Computed values

Task: estimate the WC result for InAlNSb (P3m1) (remark: doubtful).
Answer: average Fermi velocity 4.437 10⁵ m/s

Q: What does PBEsol give for L12 LuAl3 (remark: doubtful)?
A: The average Fermi velocity is 7.491 10⁵ m/s.

Task: estimate the PBEsol result for CuPt (#187).
Answer: average Fermi velocity 7.246 10⁵ m/s, Drude plasma energy ħω_p averaged over directions 6.930 eV, in-plane Drude plasma frequency 7.642 eV, ω_p ∥ c 5.223 eV, directionally averaged resistivity–mean free path product 8.032 10⁻¹⁶ Ω m² and ρλ figure of merit for basal-plane transport 6.840 10⁻¹⁶ Ω m²

Q: What does WC give for AuCu3-type ScIn3 (#221) (remark: doubtful)?
A: The average Fermi velocity is 5.959 10⁵ m/s.

Task: estimate the vdW-DF-cx result for RuIr (P-6m2) (remark: doubtful).
Answer: average Fermi velocity 5.482 10⁵ m/s

Q: What does LDA give for ordered Zr0.5Hf0.5N (#187) (remark: doubtful)?
A: The average Fermi velocity is 4.869 10⁵ m/s.

Task: estimate the PBEsol result for NiMo (#221) (remark: doubtful).
Answer: average Fermi velocity 3.278 10⁵ m/s

Q: What does LDA give for Ti (titanium) (#191) (pressure: 6 GPa)?
A: The average Fermi velocity is 2.594 10⁵ m/s.